DFT results

When the point defect O_{P} in ordered Ga0.75Al0.25P (P-43m, no. 215) is calculated with hybrid DFT (HSE06), the vertical emission energy for radiative hole capture by the 0 state is 1.02 eV.